{"formula": "Be₃Sb₂P₄", "sg": "P1̄, No. 2", "xc": "r2SCAN+rVV10", "density [g/cm³]": 3.74, "energy above competing phases [meV/atom]": 55, "cohesive energy [eV/atom]": 3.73}
{"formula": "K₁₁LiMn₄O₁₆", "sg": "I4̄2m, No. 121", "xc": "r2SCAN+U", "density [g/cm³]": 2.84}
{"formula": "Cu₂SnSiP₄", "sg": "Fmm2, No. 42", "xc": "r2SCAN meta-GGA", "density [g/cm³]": 4.286, "mean distance to the nearest neighbour [Å]": 2.294}
{"formula": "ErMo₃", "sg": "Pmc2₁, No. 26", "xc": "r2SCAN meta-GGA", "density [g/cm³]": 9.93, "energy above competing phases [meV/atom]": 48, "states at Fermi level [per eV per atom]": 0.67}